DFT results

formula & symmetry & case & functional & remark & result \\
\hline
AlGaAs2 (112) (P-4m2) [zincblende (110)]/DyNiSb (110) (F-43m) stack & - & - & r2SCAN+rVV10 with HSE06 band edges & 4f levels left out & valence offset (film less substrate) -0.50 eV; conduction offset (film less substrate) 0.82 eV \\
barium yttrium sulfide BaY2S4 & Pnma & 600 K & r2SCAN+rVV10 & - & lattice thermal conductivity within one 100 nm grain (a) 1.1 W/(m K); lattice thermal conductivity within one 100 nm grain (b) 2.1 W/(m K); lattice thermal conductivity within one 100 nm grain (c) 1.1 W/(m K) \\